DFT results

When RbH in P63/mmc (temperature: 300, mass of: H, mass: 4.0) is calculated with Boltzmann equation in r2SCAN, with H's mass set to 4, the coherence fraction κC/(κP + κC) at 300 K from r2SCAN BTE calculations with one element's mass modified is 4.14 %, the four-phonon contribution to the total scattering rate of heat-carrying phonons at 300 K with one element's mass modified (BTE, r2SCAN) is 21.0 %, the Λ50 at 300 K (phonon BTE, r2SCAN, mass of one element changed) is 13.2 nm, the BTE-calculated LTC along the a axis at 300 K using r2SCAN with one element assigned a different mass is 2.47 W m⁻¹ K⁻¹, the κL along b at 300 K (r2SCAN, phonon BTE, modified mass for one element) is 2.47 W m⁻¹ K⁻¹ and the κph ∥ c (300 K, phonon BTE, DFT-r2SCAN, modified mass for one element) is 2.71 W m⁻¹ K⁻¹.
When Ge1 Ta1 Y1 in P4/nmm is calculated with BEEF-vdW, the E_f is -0.57 eV per atom.
When AgMnO4 in P21/c is calculated with r2SCAN meta-GGA, the C46 is -7.4 GPa.
When Ac1 O4 Ta1 in Pbca is calculated with r2SCAN meta-GGA, the calculated Eg is 3.64 eV.
We ran r2SCAN with HSE06 band edges on Ni3Mn on an Al2O3 substrate (remark: a learned potential made the glass; doubtful) and found that its Schottky barrier to the valence band is 3.939 eV.
When Hf3V3N in Fd-3m is calculated with r2SCAN meta-GGA, the net spin magnetic moment including spin–orbit interaction is 0.28 μB per formula unit.
When Ca1 S8 Si2 Y2 in Cc is calculated with r2SCAN meta-GGA, the E_f is -1.67 eV per atom.
We ran HSE06 hybrid DFT on wurtzite LiBr in P63mc and found that its calculated Eg is 6.15 eV. As measured, LiBr (Fm-3m) has a band gap of 7.9 eV.
When Br6 Na2 Np1 in P42/mnm is calculated with r2SCAN+rVV10, the c-axis hole mass mh,c is 16 m_e.
When Ag1 Mn2 Zr3 in P4/mmm is calculated with r2SCAN meta-GGA, the Drude plasma energy ħΩ_p is 4.65 eV, the r.m.s. Fermi speed is 4.66 ×10⁵ m/s, the ρ0 × λ is 11.3 ×10⁻¹⁶ Ω m², the plasma frequency along the direction where it is lowest is 4.13 eV, the plasma frequency along the direction where it is highest is 4.89 eV and the product of resistivity and electron mean free path along the most favourable axis is 10.0 ×10⁻¹⁶ Ω m².
When Ca2Al2SiO7 (C2AS) in P21 is calculated with PBEsol, at the ground state's structure, the estimated energy of the trivalent cerium 5d state below the bottom of the conduction band is 0.45 eV.
When Fe1 Ir1 Ni1 V1 in Pmmm is calculated with r2SCAN meta-GGA, the DOS at EF with SOC is 0.48 per eV per atom and the cohesive energy with SOC is 5.38 eV per atom.
When As2 Ca4 Cd1 Mg1 P2 in Cm (+0.5% (001) biaxial strain) is calculated with HSE06 hybrid DFT, the calculated Eg is 2.01 eV.
When C8H8HoNO9 in P-1 is calculated with r2SCAN+rVV10, the C11 is 62.3 GPa, the C12 is 28.6 GPa, the C13 is 27.5 GPa, the C22 is 44.9 GPa, the C23 is 25.9 GPa and the C33 is 78.3 GPa.
We ran r2SCAN meta-GGA on Fe1 Ir2 Ru1 in I4/mmm and found that its DOS at EF with SOC is 0.89 per eV per atom and its cohesive energy with SOC is 5.93 eV per atom.
We ran r2SCAN+rVV10 on Au2 Te3 Zr1 in C2/m and found that its bulk/shear modulus ratio is 2.36, its longitudinal wave velocity is 2.91 km/s, its transverse speed of sound is 1.51 km/s, its average speed of sound is 1.69 km/s, its Debye temperature θD is 168 K and its minimal lattice thermal conductivity (k_min) is 0.37 W m⁻¹ K⁻¹.
When C14H8AgN3O3 in P-1 is calculated with r2SCAN+rVV10, the effective mass of electrons is 1.40 m_e.
We ran r2SCAN meta-GGA on a dilute Sn dopant in B2 ruthenium aluminide (remark: it replaces Al) and found that its ΔH_sol at saturation is 0.20 eV, its volume change is 6.6 Å³ per solute atom and its maximum binding energy between the solute and a neighbouring vacancy is 0.31 eV.
We ran r2SCAN meta-GGA on Co5 Ga3 Sn2 in Cmcm and found that its distance between the nearest cobalt and gallium atoms is 2.39 Å, its first-neighbor distance r(Co–Co) is 2.54 Å and its distance between the nearest cobalt and tin atoms is 2.56 Å.
When Al3 Sr3 Zn1 in C2/m is calculated with r2SCAN meta-GGA, the width of the energy range where the principal components of Re ε differ in sign is 0.00 eV and the mean ε2 over 800–2500 nm (interband only, no Drude term) is 25.
When Ag1 Ga1 S4 Si1 in I-4 is calculated with r2SCAN meta-GGA, the distance between the nearest silicon and sulfur atoms is 2.13 Å, the distance between the nearest gallium and sulfur atoms is 2.29 Å and the distance between the nearest silver and sulfur atoms is 2.55 Å.
When Bi3 La12 Pd1 Se8 in C2/m is calculated with r2SCAN+rVV10, the E_f is -1.88 eV per atom.
We ran r2SCAN meta-GGA on Co1 Mg1 Zn1 in Imma and found that its Drude plasma energy ħΩ_p is 2.10 eV, its r.m.s. Fermi speed is 2.69 ×10⁵ m/s, its ρ0 × λ is 34.0 ×10⁻¹⁶ Ω m², its plasma frequency along the direction where it is lowest is 1.98 eV, its plasma frequency along the direction where it is highest is 2.27 eV and its product of resistivity and electron mean free path along the most favourable axis is 30.0 ×10⁻¹⁶ Ω m².
When Re_Ga in chalcopyrite silver gallium telluride (1 out of 8) is calculated with r2SCAN meta-GGA, the substitutional energy is 3.34 eV.